Simulation summary

Formula & Space group & Case & Functional & Result \\
\hline
mullite-type Bi$_{2}$Fe$_{4}$O$_{9}$ & - & calculated at 300 K & r²SCAN+U & cubic forces at classical thermal displacements percent of harmonic 17; four phonon percent of heat carrying phonons scattering 12; tunnelling percent of conductivity 12 \\
tetragonal LaVO$_{4}$ & - & calculated at 300 K & DFT (r2SCAN) & cubic forces at classical thermal displacements percent of harmonic 14; four phonon percent of heat carrying phonons scattering 8; tunnelling percent of conductivity 4 \\
trigonal SrB$_{12}$H$_{12}$ & P31c & calculated at 300 K & DFT (r2SCAN) & cubic forces at classical thermal displacements percent of harmonic 15 \\
monoclinic Co$_{2}$MnSe$_{4}$ & C2/m & calculated at 300 K & DFT (r2SCAN) & cubic forces at classical thermal displacements percent of harmonic 19; four phonon percent of heat carrying phonons scattering 6; tunnelling percent of conductivity 4 \\
tetragonal Sr$_{4}$SbPO & I4mm & calculated at 300 K & r²SCAN+rVV10 & cubic forces at classical thermal displacements percent of harmonic 17; four phonon percent of heat carrying phonons scattering 19; tunnelling percent of conductivity 8 \\
triclinic Sr$_{3}$Ge$_{2}$B$_{6}$O$_{16}$ & P$\bar{1}$ & calculated at 300 K & DFT (r2SCAN) & cubic forces at classical thermal displacements percent of harmonic 13; four phonon percent of heat carrying phonons scattering 11; tunnelling percent of conductivity 11 \\
monoclinic Al$_{3}$O$_{4}$F & Cc & calculated at 300 K & DFT (r2SCAN) & cubic forces at classical thermal displacements percent of harmonic 11; four phonon percent of heat carrying phonons scattering 6; tunnelling percent of conductivity 6 \\
cubic Rb$_{2}$NiCl$_{6}$ & Fm$\bar{3}$m & calculated at 300 K & r²SCAN+U+rVV10 & cubic forces at classical thermal displacements percent of harmonic 20; four phonon percent of heat carrying phonons scattering 20; tunnelling percent of conductivity 10 \\